DFT results

Compound	Symmetry	Method	Remark	Result
FeIr2Pt	I-4m2	PBEsol	-	unit cell volume 109.6 Å³; number of atoms in the cell 8
orthorhombic LaBiMn2O6	Pmc21	r²SCAN+U	-	unit cell volume 245.4 Å³; number of atoms in the cell 20
tetragonal CaLaPd	I4mm	BLYP	-	volume of the unit cell (Z = 2) 185.2 Å³
cubic Mn3Ir	Pm-3m	BEEF-vdW	doubtful	unit-cell volume 47.87 Å³; number of atoms in the cell 4; volume per atom 11.97 Å³
Ta3WSi2	Fmm2	HSE12s	-	unit-cell volume 372.4 Å³; number of formula units Z 4; volume per atom 15.52 Å³
monoclinic Mo3Al4Si2	C2	r2SCAN	-	volume of the conventional unit cell (36 atoms) 522.4 Å³
monoclinic Cd2MgSeTe2	C2	r2SCAN	-	cell volume V (Z = 2) 334.5 Å³
rhombohedral Eu2NH	R-3m	r2SCAN	-	unit cell volume (hexagonal axes) 207.2 Å³; number of atoms in the cell 12; volume per atom 17.27 Å³